Formula; Symmetry; Method; Remark; Result
Mg3Se2Te; Imm2, no. 44; HSE06; -; "conventional cell volume 342.3 Å³; number of atoms in the cell 12; volume per atom 28.53 Å³"
LiCaZrAu; F-43m; r²SCAN; -; "conventional cell volume 341.7 Å³; number of atoms in the cell 16; volume per atom 21.36 Å³"
PtSn2; P21/c; PET-OMat-S (machine-learned potential); -; "conventional cell volume 285.7 Å³; number of atoms in the cell 12"
WTa2Pt; P4/mmm; EAM (force field); doubtful: it relaxed to a cell whose proportions differ from the given one's by over 8%; "conventional cell volume (4 atoms) 68.62 Å³; volume per atom 17.15 Å³"
Mg3Zn3S2Se4; P3m1; PBEsol; -; "conventional cell volume 276.7 Å³; number of atoms in the cell 12; volume per atom 23.06 Å³"
GaAsO3; R3m, no. 160; r²SCAN; -; "conventional cell volume (hexagonal axes) 186.9 Å³; number of formula units Z 3"
Al3As2Sb; I-4m2, no. 119; PET-OMat-S+D3(BJ) (machine-learned potential); -; conventional cell volume (12 atoms) 297.5 Å³
Fe2Co; I4/mmm, no. 139; PBEsol; not the ground state; "conventional cell volume (Z = 2) 62.65 Å³; volume per atom 10.44 Å³"
HfZr2Nb2N5; R3m, no. 160; r²SCAN; -; conventional cell volume (hexagonal axes, Z = 3) 342.5 Å³
CeNH; P4/nmm; r²SCAN; -; "conventional cell volume 86.04 Å³; number of formula units Z 2"
Bi4SOSe2Cl4; Cm; rVV10; -; conventional cell volume (24 atoms) 659.5 Å³
GeSiO4; I-4; MACE-MPA-0+D3(BJ) (machine-learned potential); -; "conventional cell volume 185.0 Å³; number of atoms in the cell 12"